First-principles data

r²SCAN with the coupling to phonons gives Zr2Be2SiB [Pmmn] a Sommerfeld coefficient γ in r2SCAN of 5.22 mJ/(mol K²).